Computed values

| Compound | Space group | Theory | Result | expt. |
|---|---|---|---|---|
| cubic FeZrF6 | - | r²SCAN | density 3.22 g/cm³; energy above competing phases 26 meV/atom; cohesive energy 5.34 eV/atom | - |
| NiPd2Te2 | Ibam | r²SCAN | density 9.36 g/cm³; cohesive energy 3.78 eV/atom; states at Fermi level 0.50 per eV per atom | - |
| tetragonal LaVO4 | I41/amd | r²SCAN | density 4.62 g/cm³; energy above competing phases -172 meV/atom; cohesive energy 6.61 eV/atom | - |
| Sn2P2S6 | P21/c, No. 14 | r2SCAN+rVV10 | density 3.56 g/cm³; energy above competing phases -23 meV/atom; cohesive energy 3.67 eV/atom | Sn2P2S6 (monoclinic, Pc): density 3.574 g/cm³ (single crystal, calculated from X-ray cell) |
| CaLaIr4 | R-3m, No. 166 | r²SCAN | density 14.20 g/cm³; energy above competing phases 8 meV/atom; cohesive energy 6.41 eV/atom; states at Fermi level 1.00 per eV per atom | - |
| FeO(OH) | Cc, No. 9 | r2SCAN+U | density 2.82 g/cm³ | FeO(OH) (goethite (α), Pnma): density 4.3 g/cm³ |
| LuHf2TaO8 | I-42m, No. 121 | r²SCAN | density 10.18 g/cm³; energy above competing phases 51 meV/atom; cohesive energy 7.59 eV/atom | - |
| ScZrPd2 | Fm-3m, No. 225 | r²SCAN | density 7.93 g/cm³; energy above competing phases 56 meV/atom; cohesive energy 5.22 eV/atom; states at Fermi level 0.81 per eV per atom | - |
| MnNi3H4 | Pm-3m, No. 221 | r²SCAN | density 7.31 g/cm³; energy above competing phases 63 meV/atom; cohesive energy 3.36 eV/atom; states at Fermi level 0.34 per eV per atom | - |
| Cs4SrCl6 | R-3c | r2SCAN+rVV10 | density 3.37 g/cm³; energy above competing phases 15 meV/atom; cohesive energy 3.67 eV/atom | - |
| ZnFe2O4 | P4122, No. 91 | r2SCAN+U | density 5.38 g/cm³; energy above competing phases 17 meV/atom | ZnFe2O4 (spinel, Fd-3m): density 5200 kg/m³ |
| FeB2O4 | P21/c, No. 14 | r2SCAN+U | density 4.14 g/cm³; energy above competing phases 30 meV/atom | - |
| Cs5CuI4 | P4/m, No. 83 | r2SCAN+rVV10 | density 4.52 g/cm³; energy above competing phases 122 meV/atom; cohesive energy 2.70 eV/atom | - |
| GdZnI5 | P-1, No. 2 | r2SCAN+rVV10 | density 5.04 g/cm³; energy above competing phases 40 meV/atom; cohesive energy 3.05 eV/atom | - |
| Tl2AsF5 | Fmm2, No. 42 | r2SCAN+rVV10 | density 6.52 g/cm³; energy above competing phases 56 meV/atom; cohesive energy 3.56 eV/atom | - |
| K2MgTiS4 | P2, No. 3 | r²SCAN | density 2.64 g/cm³; energy above competing phases 74 meV/atom; cohesive energy 4.03 eV/atom | - |